Calculations on Ta₄NiCo [I422, tetragonal] with PBEsol+DMFT yield an electronic specific heat coefficient of 14.652 mJ/(mol K²).
With PBEsol+DMFT, we obtain for MnP-type RuP an electronic specific heat coefficient of 4.328 mJ/(mol K²).
With PBEsol+DMFT, we obtain for ZrHfCrC [P-6m2, hexagonal] an electronic specific heat coefficient of 12.520 mJ/(mol K²).
With PBEsol+DMFT, we obtain for MnP-type VS (+1% (001) biaxial strain) an electronic specific heat coefficient of 7.100 mJ/(mol K²).
Calculations on the (100) CoPt₃Ni₂ surface [C2/m, monoclinic] (film thickness 12.9 Å) with PBEsol+DMFT yield an electronic specific heat coefficient of 111.24 mJ/(mol K²).
With PBEsol+DMFT, we obtain for Zr₂CrAg [P4/mmm, tetragonal] an electronic specific heat coefficient of 12.588 mJ/(mol K²).
With PBEsol+DMFT, we obtain for V₂MoN₃ [R32, rhombohedral] (keeping the Ta₂MoN₃ lattice) an electronic specific heat coefficient of 10.698 mJ/(mol K²).
With PBEsol+DMFT, we obtain for NiAg₃ [P4/nmm, tetragonal] (keeping the NiPt₃ lattice) an electronic specific heat coefficient of 9.092 mJ/(mol K²).